Formula & Space group & System & Method & Result \\
\hline
Hf2ZrTaSe8 & Pm & sheet, 2 layers & r2SCAN+D3(BJ) & mean distance to the nearest neighbour 2.633 Å; height between the outermost atoms 9.434 Å; mean spacing of the layers 6.220 Å \\
AlMo$_2$ & P$\bar{3}$m1, #164 & - & r2SCAN & nearest neighbours (Mo–Mo) 2.64 Å; nearest neighbours (Al–Al) 2.71 Å \\
TiCr3Al2C2 & P3m1 & - & r2SCAN & electrons per atom (filled shells, Ti 3d) 2.9; band centre from the Fermi level (filled shells, Ti 3d) -2.60 eV; electrons per atom (filled shells, Cr 3d) 5.1; band centre from the Fermi level (filled shells, Cr 3d) -2.59 eV; electrons per atom (filled shells, Al 3p) 2.2; band centre from the Fermi level (filled shells, Al 3p) -3.50 eV \\
AlSb/Ga$_{0.6875}$Al$_{0.3125}$Sb heterojunction (substrate: GaSb(001)) & - & - & HSE06 + spin-orbit coupling & electron barrier from the first layer into the second -0.163 eV; hole barrier from the first layer into the second -0.309 eV; calculated first layer's gap 1.456 eV; calculated second layer's gap 0.984 eV \\
Rh$_5$Y & P6/mmm, #191 & - & r2SCAN & unscreened plasma energy of free electrons 5.49 eV; least unscreened plasma energy over polarisations 5.06 eV; lowest plasmon 9.49 eV; plasmonic quality −ε1/ε2 at 633 nm 0.63; sunlight absorbed by an opaque piece 28 %; daylight through a 10 nm film 19 % \\
YMoFe11 & Imm2 & - & r2SCAN & states at the Fermi level per eV per atom of its element (Y 4d) 0.44; states at the Fermi level per eV per atom of its element (Mo 4d) 1.51; states at the Fermi level per eV per atom of its element (Fe 3d) 0.45 \\
Be$_4$Hf$_3$LuGe$_4$ & P$\bar{6}$m2, #187 & (11$\bar{2}$1) face & PBEsol & surface energy 2.0 J/m² \\
Li2HfI6 & R-3 & - & r2SCAN + spin-orbit coupling & valence spin splitting 0.00 meV; valence spin splitting coefficient α 0.00 eV Å; conduction spin splitting 0.00 meV; conduction spin splitting coefficient α 0.00 eV Å \\